| Crystal | Space group | Theory | Contrast for dense lines and spaces on the mask [%] | two-pitch best-focus delta of the mask [nm] |
|---|---|---|---|---|
| Ga1 Pd2 Pr1 | Pnma | Meep, on r²SCAN | 94.5 | 9.9 |
| antiperovskite Mn3InN | Pm-3m | Meep, on r²SCAN | 93.9 | 8.4 |
| BaBiO3 | Pm-3m | Meep, on r²SCAN | 99.9 | 15.4 |
| As1 Pt1 Tm1 | P63/mmc | Meep, on r²SCAN | 97.7 | 5.6 |
| Be1 Ir2 La1 Si1 | I4mm | Meep, on r²SCAN | 96.3 | 5.8 |